Computed values

LuSc₂AlN₄ [No. 160]
functional: r²SCAN
E_f: -1.88 eV atom⁻¹

Y2BiSbO6 [R3]
functional: HSE
remark: doubtful
E_f: -2.48 eV atom⁻¹

CdGaTaO₅ [No. 15]
functional: r²SCAN
E_f: -2.32 eV atom⁻¹

Ta₂VGa₂ [No. 127]
functional: r²SCAN
E_f: -0.27 eV atom⁻¹